Calculated properties

tetragonal HfCoGa₂ (space group No. 107) was studied in r²SCAN, where its unit cell volume equals 1188 Å³ and its number of formula units Z equals 20.
Within r²SCAN, BaAl2O4 (space group Pnma) is found to have a unit cell volume (Z = 4) of 329.6 Å³ and a volume per atom of 11.77 Å³.
rhombohedral Cs₁₃Au₄Bi₃ (space group No. 146) was studied in GGA-PBE, where its unit cell volume (hexagonal axes) equals 3821 Å³, its number of formula units Z equals 3 and its volume per atom equals 63.69 Å³.
SrPd2In (space group Pmma) was studied in r²SCAN, where its unit cell volume (Z = 2) equals 181.8 Å³ and its volume per atom equals 22.73 Å³.
monoclinic CuCd₂GaS₄ (space group No. 8) was studied in GGA-PBE, where its unit cell volume equals 362.1 Å³ and its number of atoms in the cell equals 16.
Within r²SCAN, hexagonal HfNiGa (space group No. 189) is found to have a unit cell volume of 135.8 Å³ and a number of formula units Z of 3.
orthorhombic ordered ZnSe₀.₅Te₀.₅ (space group No. 59) was studied in GGA-PBEsol, where its unit cell volume equals 164.4 Å³ and its number of atoms in the cell equals 8.
Within GGA-PBEsol, tetragonal AgYTe₂ (space group No. 122) is found to have a unit cell volume (Z = 4) of 569.1 Å³.
Within GGA-PBEsol, cubic V₂MoFe (space group No. 225) is found to have a unit cell volume of 201.9 Å³, a number of formula units Z of 4 and a volume per atom of 12.62 Å³.
CSi3 (space group C2/m) was studied in GFN1-xTB (tight binding), where its unit cell volume equals 269.8 Å³ and its number of formula units Z equals 4.
Within PET-MAD-S 1.6 (machine-learned potential), trigonal GaAlNBi (space group No. 156) is found to have a unit cell volume of 79.06 Å³ and a number of atoms in the cell of 4.
B1 MgTe was studied in r²SCAN, where its unit cell volume (8 atoms) equals 210.6 Å³.
Within MACE-MPA-0 (machine-learned potential), trigonal Cd₃Zn₃S₅Se (space group No. 156) is found to have a unit cell volume of 284.5 Å³ and a number of atoms in the cell of 12.
Within r2SCAN+rVV10, tetragonal NbCoSe₂ (space group No. 115) is found to have a unit cell volume of 84.85 Å³, a number of formula units Z of 1 and a volume per atom of 21.21 Å³.
orthorhombic FeSO₃ (space group No. 62) was studied in r2SCAN+U, where its unit cell volume (Z = 4) equals 226.2 Å³ and its volume per atom equals 11.31 Å³.
Within rMS-RPBEl, PtPd2Ga (space group P4/mmm) is found to have a unit cell volume (4 atoms) of 58.52 Å³ and a volume per atom of 14.63 Å³.
Within PBE+D3(BJ), monoclinic AlTaS₂Se₂ (space group No. 6) is found to have a unit cell volume of 123.7 Å³ and a number of formula units Z of 1.
Within GGA-PBE, triclinic Be₂(H₂PO₂)₃(OH) (space group No. 1) is found to have a unit cell volume (19 atoms) of 250.0 Å³ and a volume per atom of 13.16 Å³.
Within PBE+D3(BJ), hexagonal ReWMo₂S₈ (space group No. 187) is found to have a unit cell volume of 205.7 Å³ and a number of atoms in the cell of 12.
Within MS-B86bl, hexagonal BaSi₂ (space group No. 191) is found to have a unit cell volume of 74.85 Å³ and a number of formula units Z of 1.
tetragonal Cs₂Ge₂Cl₃Br₃ (space group No. 115) was studied in LDA, where its unit cell volume equals 293.3 Å³ and its number of formula units Z equals 1.
Within r²SCAN, orthorhombic Ag₂CuIn (space group No. 44) is found to have a unit cell volume of 135.1 Å³ and a number of formula units Z of 2.
Within r2SCAN+rVV10, cubic CoAlSi (space group No. 216) is found to have a unit cell volume (Z = 4) of 161.4 Å³ and a volume per atom of 13.45 Å³.
tetragonal Cu₂MnGeS₄ (space group No. 121) was studied in SOGGA11, where its unit cell volume equals 306.9 Å³ and its number of atoms in the cell equals 16.
cubic Cu₂Bi (space group No. 225) was studied in r2SCAN+rVV10, where its unit cell volume (Z = 4) equals 235.4 Å³ and its volume per atom equals 19.62 Å³.
BaCaPb (space group Pnma) was studied in r²SCAN, where its unit cell volume (Z = 4) equals 466.8 Å³ and its volume per atom equals 38.90 Å³.
MoPdSi (space group Pnma) was studied in r²SCAN, where its unit cell volume (Z = 4) equals 170.9 Å³.
tetragonal SrGeN₂ (space group No. 129) was studied in optB88-vdW, where its unit cell volume equals 116.6 Å³, its number of formula units Z equals 2 and its volume per atom equals 14.57 Å³.
Within r²SCAN, tetragonal LaNi₂BP₂ (space group No. 139) is found to have a unit cell volume of 176.9 Å³ and a number of formula units Z of 2.
Within r²SCAN, rhombohedral ScNb₃O₆ (space group No. 155) is found to have a unit cell volume (hexagonal axes) of 360.3 Å³ and a number of formula units Z of 3.
monoclinic Pb₂WO₅ (space group No. 12) was studied in r²SCAN, where its unit cell volume (Z = 4) equals 564.8 Å³ and its volume per atom equals 17.65 Å³.
Within GGA-PBEsol, cubic LiCoAl₂ (space group No. 225) is found to have a unit cell volume (16 atoms) of 195.7 Å³ and a volume per atom of 12.23 Å³.